Calculated properties

r2SCAN+D4 predicts that GeSiSe3 (C2/m) has a cell volume V (Z = 4) of 509.6 Å³.

SCAN predicts that CdAlAsSe (R3m, no. 160) has a cell volume V (hexagonal axes) of 303.6 Å³, a number of formula units Z of 3 and a volume per atom of 25.30 Å³.

r2SCAN0 gives chalcopyrite CuAlS$_2$ a cell volume V (Z = 4) of 295.5 Å³.

DFT-r2SCAN predicts that MgCu$_2$Sn$_2$ (C2/m, no. 12) has a cell volume V of 201.1 Å³ and a number of formula units Z of 2.

DFT-r2SCAN predicts that NaGaS$_2$ (I4/mcm, no. 140) has a cell volume V of 322.2 Å³ and a number of formula units Z of 4.

r2SCAN+rVV10 predicts that SmRb₃Sb₂ (Pccm, no. 49) has a cell volume V (Z = 2) of 559.7 Å³.

DFT-PBEsol gives Ba3Sn2TiO9 (P4/mmm) a cell volume V of 203.4 Å³, a number of formula units Z of 1 and a volume per atom of 13.56 Å³.

DFT-PBE predicts that wurtzite HgTe (P63mc) has a cell volume V (Z = 2) of 147.7 Å³.

DFT (LDA) predicts that Ti4AsSbBi2 (P2/m) has a cell volume V of 162.4 Å³ and a number of formula units Z of 1.

DFT (LDA) gives Ba$_2$HfO$_4$ (I4/mmm, no. 139) a cell volume V (14 atoms) of 225.3 Å³.

DFT-PBEsol predicts that NaLi$_2$Ba$_3$SbBi$_2$ (Cm, no. 8) has a cell volume V of 1191 Å³ and a number of formula units Z of 4.

DFT (LDA) gives LaGa$_2$Al$_4$ (Cmmm, no. 65) a cell volume V of 260.3 Å³ and a number of atoms in the cell of 14.

DFT-r2SCAN predicts that Li$_2$Ca$_3$Sc$_4$O$_8$ (P-3m1, no. 164) has a cell volume V (Z = 1) of 193.1 Å³.

mBEEF predicts that Mg$_3$Y$_4$Al (P4/mmm, no. 123) has a cell volume V of 211.1 Å³, a number of atoms in the cell of 8 and a volume per atom of 26.39 Å³.

DFT-r2SCAN predicts that Eu$_2$VSbO$_7$ (Ima2, no. 46) has a cell volume V (44 atoms) of 556.6 Å³.

r2SCAN-L gives CoSn-type PtTl a cell volume V (6 atoms) of 135.4 Å³ and a volume per atom of 22.56 Å³.

DFT-PBEsol predicts that double perovskite Cs$_2$KAgF$_6$ has a cell volume V (40 atoms) of 771.9 Å³.

GFN1-xTB (tight binding) gives Ga$_7$AlN$_8$ (Cm, no. 8) a cell volume V of 411.9 Å³, a number of atoms in the cell of 32 and a volume per atom of 12.87 Å³.

DFT-r2SCAN predicts that Rb$_2$ZnSiH$_6$ (R-3m, no. 166) has a cell volume V (hexagonal axes, 60 atoms) of 1169 Å³ and a volume per atom of 19.49 Å³.

DFT-r2SCAN gives alpha-Zr$_2$N$_2$S a cell volume V of 73.02 Å³ and a number of atoms in the cell of 5.

OFR2 predicts that AgAs$_3$ (R-3m, no. 166) has a cell volume V (hexagonal axes) of 231.1 Å³, a number of atoms in the cell of 12 and a volume per atom of 19.26 Å³.

rigid-ion Morse (force field) predicts that orthorhombic tridymite (SiO$_2$) (C222$_1$, no. 20) has a cell volume V (24 atoms) of 364.9 Å³ and a volume per atom of 15.20 Å³.

PET-MAD-S 1.6+D3(BJ) (machine-learned potential) predicts that PdP$_2$S$_6$ (C2, no. 5) has a cell volume V (Z = 2) of 371.6 Å³.

r2SCAN+D4 predicts that NaMg$_2$AlS$_4$ (I-42m, no. 121) has a cell volume V (16 atoms) of 357.0 Å³.

SevenNet-l3i5 (machine-learned potential) gives NbMn8Fe3 (P3m1) a cell volume V of 141.4 Å³ and a number of formula units Z of 1.

DFT-HSE06 gives Li$_7$Nb$_{12}$O$_{24}$ (P-1, no. 2) (remark: doubtful: the cell isn't fully relaxed) a cell volume V (43 atoms) of 466.3 Å³.

PET-OMat-S (machine-learned potential) gives BaHfV2O8 (P-3m1) a cell volume V (12 atoms) of 207.5 Å³.

DFT-r2SCAN predicts that ZnGa2Ge2O8 (Cmce) has a cell volume V (Z = 4) of 545.5 Å³.

r2SCAN+rVV10 gives Sc$_3$InSe$_6$ (C2/m, no. 12) a cell volume V (Z = 4) of 1007 Å³ and a volume per atom of 25.18 Å³.

r2SCAN+U gives BiFeO$_3$ (R3m, no. 160) a cell volume V (hexagonal axes, 15 atoms) of 195.0 Å³ and a volume per atom of 13.00 Å³.

r2SCAN+U predicts that Tl$_2$WCl$_2$F$_4$ (C2/m, no. 12) has a cell volume V of 380.5 Å³ and a number of formula units Z of 2.

DFT-r2SCAN predicts that NbRhAs (Pnma, no. 62) has a cell volume V of 184.9 Å³ and a number of atoms in the cell of 12.